| compound | symmetry | system | theory | result |
|---|---|---|---|---|
| cubic antiperovskite Sr₃BiN | - | T = 600 K | r2SCAN+rVV10 | third-order force as a percentage of the second-order force for classical thermal displacements 21; percentage contribution of four-phonon processes to the scattering of heat-carrying phonons 22; percentage of lattice thermal conductivity from wave-like tunnelling 15 |
| tetragonal Mg₁₄CoVO₁₆ | P4/mmm | T = 300 K | r2SCAN+U | third-order force as a percentage of the second-order force for classical thermal displacements 13; percentage contribution of four-phonon processes to the scattering of heat-carrying phonons 5 |